According to r2SCAN, Y3Ag2Ge4 (C2/m) has an E above hull of 61 meV per atom, a cohesive energy E_c of 4.38 eV per atom, a total density of states (TDOS) at E_F of 0.31 per eV per atom, a Sommerfeld constant without mass enhancement of 6.66 mJ/(mol K²) and a D_calc of 6.72 g/cm³.
At the r2SCAN level, Al4Pd4Pt5 (I4/m, tetragonal) shows an E above hull of 32 meV per atom, a cohesive energy E_c of 5.36 eV per atom, a total density of states (TDOS) at E_F of 0.35 per eV per atom, a Sommerfeld constant without mass enhancement of 10.7 mJ/(mol K²), a D_calc of 13.2 g/cm³ and a ΔH_f (incl. SOC) of -0.786 eV per atom.
According to PBEsol+DMFT, Al3Fe4Mn (P4/mmm, tetragonal) (+1% axial strain in the [001] direction) has a Sommerfeld coefficient of 64.352 mJ/(mol K²).
At the r2SCAN level, NaTl-type LiCd (Fd-3m) shows an E above hull of 0.0 meV per atom, a cohesive energy E_c of 1.59 eV per atom, a total density of states (TDOS) at E_F of 0.31 per eV per atom, a Sommerfeld constant without mass enhancement of 1.48 mJ/(mol K²) and a D_calc of 5.34 g/cm³.
At the PBEsol level, Cu2AlInSe4 (I-4) shows an average linear CTE at room temperature of 6.642 ×10⁻⁶ K⁻¹, an average Grüneisen parameter at room temperature of 0.786, a heat capacity at room temperature under constant pressure of 188.32 J/(mol K) and an entropy at 298.15 K of 293.44 J/(mol K).
According to r2SCAN, AgTiZn6 (Amm2, orthorhombic) has an E above hull of 45 meV per atom, a cohesive energy E_c of 2.14 eV per atom, a total density of states (TDOS) at E_F of 0.36 per eV per atom, a Sommerfeld constant without mass enhancement of 6.80 mJ/(mol K²) and a D_calc of 7.65 g/cm³.
According to PBEsol+DMFT, FeHf2Mn3 (R-3m, rhombohedral) (+2% axial strain in the [0001] direction) has a Sommerfeld coefficient of 47.538 mJ/(mol K²).
At the r2SCAN level, CMg2Ni4 (I41/amd, tetragonal) shows an E above hull of 40 meV per atom, a cohesive energy E_c of 4.36 eV per atom, a total density of states (TDOS) at E_F of 0.53 per eV per atom, a Sommerfeld constant without mass enhancement of 8.68 mJ/(mol K²) and a D_calc of 6.05 g/cm³.
According to r2SCAN, HfTaSn (I4/mmm) has an E above hull of 11 meV per atom, a cohesive energy E_c of 6.15 eV per atom, a total density of states (TDOS) at E_F of 0.43 per eV per atom, a Sommerfeld constant without mass enhancement of 3.00 mJ/(mol K²), a D_calc of 12.73 g/cm³ and a ΔH_f (incl. SOC) of -0.292 eV per atom.
At the r2SCAN level, CuInTh (F-43m, cubic) shows an E above hull of 0.0 meV per atom, a cohesive energy E_c of 4.47 eV per atom, a total density of states (TDOS) at E_F of 0.10 per eV per atom, a Sommerfeld constant without mass enhancement of 0.72 mJ/(mol K²), a D_calc of 9.25 g/cm³ and a ΔH_f (incl. SOC) of -0.403 eV per atom.
At the r2SCAN level, Sc5HfAs6 (C2/m) shows an E above hull of 0.0 meV per atom, a cohesive energy E_c of 5.18 eV per atom, a total density of states (TDOS) at E_F of 0.18 per eV per atom, a Sommerfeld constant without mass enhancement of 5.2 mJ/(mol K²), a D_calc of 5.81 g/cm³ and a ΔH_f (incl. SOC) of -1.540 eV per atom.
At the r2SCAN level, LaNiSn2Zn (P4/nmm, tetragonal) shows an E above hull of 1 meV per atom, a cohesive energy E_c of 3.90 eV per atom, a total density of states (TDOS) at E_F of 0.37 per eV per atom, a Sommerfeld constant without mass enhancement of 4.35 mJ/(mol K²), a D_calc of 7.70 g/cm³ and a ΔH_f (incl. SOC) of -0.585 eV per atom.
At the r2SCAN level, LuNbO6Sr2 (P21/c, monoclinic) shows a S_vib(50 K) of 18 J/(mol K), a S_vib(100 K) of 67 J/(mol K), a S_vib(200 K) of 162 J/(mol K), a S_vib(298 K) of 238 J/(mol K), a S_vib(600 K) of 393 J/(mol K) and a S_vib(1000 K) of 516 J/(mol K).
At the PBEsol+DMFT level, Ni3Pt5Si4 (I-42m, tetragonal) shows a Sommerfeld coefficient of 14.09 mJ/(mol K²).
At the PBEsol+DMFT at 600 K with a fixed double counting level, STi2Zr (Cmcm, orthorhombic) shows a magnetic-ion character at the poorer band edge in DMFT, set to 0 if gapless or if a wide band determines the gap of 0.00 % and an electronic heat capacity coefficient by DMFT of 7.16 mJ/(mol K²).
At the r2SCAN level, AuAl2 alloyed with Ni at 1 of 7 Au positions shows an excess volume relative to the pure elements of 9.51 %, a heat of formation of -0.4826 eV/atom and an energy above the convex hull of competing phases of 0.0088 eV/atom.
According to r2SCAN, Mo4Cr2Al3C3 (C2/c) has an E above hull of 58 meV per atom, a cohesive energy E_c of 5.41 eV per atom, a total density of states (TDOS) at E_F of 0.42 per eV per atom, a Sommerfeld constant without mass enhancement of 12.0 mJ/(mol K²) and a D_calc of 6.56 g/cm³.
According to r2SCAN, AsIrV6 (Pm-3, cubic) has an E above hull of 56 meV per atom, a cohesive energy E_c of 5.24 eV per atom, a total density of states (TDOS) at E_F of 1.04 per eV per atom, a Sommerfeld constant without mass enhancement of 19.60 mJ/(mol K²), a D_calc of 8.91 g/cm³ and a ΔH_f (incl. SOC) of -0.495 eV per atom.
According to r2SCAN, clinopyroxene Ge2InNaO6 has a S_vib(50 K) of 14 J/(mol K), a S_vib(100 K) of 53 J/(mol K), a S_vib(200 K) of 135 J/(mol K), a S_vib(298 K) of 202 J/(mol K), a S_vib(600 K) of 350 J/(mol K) and a S_vib(1000 K) of 470 J/(mol K).
According to PET-OMat, harmonic, at constant volume, on a structure that the potential relaxed and DFT didn't, O5Ru2Zn (Pmn21, orthorhombic) has a harmonic phonon heat capacity at 298 K calculated with a machine-learned potential of 149.6 J/(mol K).
According to r2SCAN, As4BeCdGe2 (I-4, tetragonal) has a S_vib(50 K) of 29.6 J/(mol K), a S_vib(100 K) of 85.6 J/(mol K), a S_vib(200 K) of 181.6 J/(mol K), a S_vib(298 K) of 251.2 J/(mol K), a S_vib(600 K) of 383.2 J/(mol K) and a S_vib(1000 K) of 483.2 J/(mol K).
According to r2SCAN, CuNi3 (I4/mmm, tetragonal) has an E above hull of 50 meV per atom, a cohesive energy E_c of 4.41 eV per atom, a total density of states (TDOS) at E_F of 0.85 per eV per atom, a Sommerfeld constant without mass enhancement of 7.96 mJ/(mol K²) and a D_calc of 9.29 g/cm³.
According to PBEsol+DMFT, As2CoRh (Pmn21, orthorhombic) has a Sommerfeld coefficient of 6.800 mJ/(mol K²).
According to r2SCAN, AlMn8Ti3 (P3m1, trigonal) has a cohesive energy E_c of 3.75 eV per atom, a total density of states (TDOS) at E_F of 0.59 per eV per atom, a Sommerfeld constant without mass enhancement of 16.7 mJ/(mol K²) and a D_calc of 6.04 g/cm³.